| Crystal | Space group | System | Theory | Calculated band gap [eV] | expt. |
|---|---|---|---|---|---|
| HfSnS₄ | P3m1 | sheared by +1.5% between the [11̄00] and [112̄0] axes | HSE06@PBE | 1.9 | - |
| corundum-type In2O3 | R-3c | - | HSE06@PBE | 2.4 | optical gap = 3.7 eV (corundum (α)) |
| Tl₃SbS₃ | R3m | - | r2SCAN+rVV10 | 1.6 | band gap = 1.8 eV |
| Cs₂CuAlF₆ | Fm3̄m | - | HSE06 hybrid DFT | 4.2 | - |
| NbMoSe₂Te₂ | P3m1 | - | r2SCAN+rVV10 | 0.0 | - |
| TlReO₄ | I4₁/a | - | HSE06 hybrid DFT | 3.8 | - |
| Cs2Hg2ZnPo4 | C222 | - | HSE06 hybrid DFT | 0.2 | - |
| Cs₂B₄O₇ | Fdd2 | - | HSE06 hybrid DFT | 5.8 | - |